{"compound": "Mn4Ta3V", "space_group": "P4/mmm", "method": "r²SCAN", "interband ε2 (0.5 eV)": 37, "interband ε2 (0.75 eV)": 26, "interband ε2 (1 eV)": 25, "interband ε2 (1.25 eV)": 33, "interband ε2 (1.5 eV)": 31, "interband ε2 (2 eV)": 27}